Calculations on the (10-14) surface of rhombohedral LaAlO3 (R-3c) (ending in O over LaAlO) with r2SCAN meta-GGA yield an E_surf of 1.59 J/m2.
With r²SCAN+SOC, we obtain for LaCuSi (P63/mmc) (remark: The undoped crystal's own electrons and holes change the coefficient by 10 μV/K or more up to 10²¹ per cm³ at 300 K, up to 10²¹ at 600 K and up to 10²¹ at 900 K, and the second set's often at heavier doping and lower temperature too. Those values, of which some even have their sign reversed, hang on the overlap, and on giving electrons and holes the same relaxation time. r2SCAN can close a real gap. HSE06 gives these bands no gap) an undoped electrical conductivity over relaxation time at 300 K of 110 ×10¹⁸ per Ω m s, an undoped electrical conductivity over relaxation time at 600 K of 110 ×10¹⁸ per Ω m s and an undoped electrical conductivity over relaxation time at 900 K of 120 ×10¹⁸ per Ω m s.
Calculations on Co5GaAl4 (P4/mmm) with r2SCAN meta-GGA yield a vibrational free energy F_vib at T = 50 K of 49 meV per atom, a vibrational free energy F_vib at T = 100 K of 48 meV per atom, a vibrational free energy F_vib at T = 200 K of 39 meV per atom, a vibrational free energy F_vib at T = 298 K of 20 meV per atom, a vibrational free energy F_vib at T = 600 K of -76 meV per atom and a vibrational free energy F_vib at T = 1000 K of -261 meV per atom.
With r2SCAN meta-GGA, we obtain for La2MgIn8 (112) (P4/mmm, no. 123) a work function Φ of 3.64 eV.
Calculations on PdAu2Ge4 (P2/m, no. 10) with r2SCAN meta-GGA yield a plasma energy of 5.16 eV, an rms band velocity at the Fermi level of 7.65 ×10⁵ m/s, a bulk resistivity × electron mean free path of 15.0 ×10⁻¹⁶ Ω m², a plasma frequency along the direction where it is lowest of 4.09 eV, a Drude plasma energy (maximum over directions) of 5.79 eV and a ρλ along the most favorable axis of 12.0 ×10⁻¹⁶ Ω m².
Calculations on C12H12CuN2O6S (C2/c, no. 15) with r²SCAN+rVV10 yield a second-order elastic constant C46 of -1.4 GPa.
Calculations on the (010) surface of Cs2SrZn2S4 (C2/m) (8.1 Å film) with MACE-MPA-0 (machine-learned potential) yield an E_surf of 0.45 J/m2.
With HSE06 hybrid DFT, we obtain for Ag2ZnSiSTe3 (Cm, no. 8) an atomic volume of 27.6 Å3/atom.
Calculations on Ca2CoAlO6 (C2/m, no. 12) with HSEsol yield a total magnetic moment per atom of 0.20 μ_B/atom.
With r2SCAN meta-GGA, we obtain for ZrNb3Ru4 (Pmmm, no. 47) a total magnetic moment per atom of 0.18 μ_B/atom.
Calculations on CsNO2 (cesium nitrite) (C2, no. 5) with r2SCAN meta-GGA yield a minimum optical phonon frequency ω_min at the Γ point (imaginary modes negative) of 60.18 1/cm.
Calculations on C3H5CdNO2S (P212121, no. 19) with r²SCAN+rVV10 and r²SCAN yield a wavenumber of the most intense infrared band of 1571 1/cm, a band strength A of the most intense IR absorption of 644 km/mol, a total integrated IR intensity of 3606 km/mol and a frequency of the highest polar LO mode of 3510 1/cm.
With DFT (PBEsol), we obtain for InMoO4F (C2/m, no. 12) (remark: doubtful: two programs disagree under PBEsol) a minimum optical phonon frequency ω_min at the Γ point (imaginary modes negative) of 23.16 1/cm.
With r²SCAN+U, we obtain for InWO4 (Cmmm, no. 65) (absolute temperature 300 K) a third-order force as a percentage of the second-order force for classical thermal displacements of 14, a percent 4-phonon contribution to τ⁻¹ of heat-carrying phonons of 5 and a percent of lattice heat conduction due to interband phonon tunneling of 1.
Calculations on a neutral Te-on-S antisite in Mg4STe3 (Pmm2) (32-atom cell) with HISS yield a calculated maximum bandgap in the neighbourhood of the Fermi energy of 3.191 eV and a calculated occupied-unoccupied gap of 3.191 eV.
With HSE06 hybrid DFT, we obtain for MgAm2VO6 (C2/m, no. 12) a calculated band gap of 2.23 eV.